| crystal | symmetry | system | method | volume [A^3/atom] |
|---|---|---|---|---|
| Ti₂Mo₂C₃ | I4/mmm | - | GGA-PBEsol | 11.3 |
| Sc₃PtGa₅ | P-62m | - | LDA | 16.6 |
| MgB2O4 | Cccm | - | GGA-PBEsol | 8.2 |
| YFeGa | P4/nmm | -1% biaxial strain in the (110) plane | rMS-RPBEl | 18.8 |
| Mo₃BN₅ | P6₃/mmc | - | r²SCAN | 10.6 |
| Sr₂HfIrO₆ | C2/m | - | r²SCAN | 12.9 |
| Sc₂O₂Se | P-3m1 | - | r²SCAN | 14.3 |
| SrCaS₂ | I4₁/amd | - | HSE | 25.4 |
| TiRuRhAl | F-43m | - | MS2 | 13.7 |
| VRh₂Ir | Amm2 | - | r²SCAN | 13.5 |
| La₂MgIrO₆ | P2₁/c | - | r²SCAN | 12.4 |
| Al7P4SbAs2 | P1 | - | r²SCAN+SOC | 22.3 |
| Mg₂Rh₁₂As₇ | P-6 | - | r²SCAN | 15.3 |
| Pd₂PtSn₂ | Cmc2₁ | - | r²SCAN | 17.9 |
| Bi15Po2O16Cl15 | P4mm | - | r²SCAN+rVV10 | 19.1 |
| CaLaFeTaO₆ | Pc | - | r²SCAN+U | 12.6 |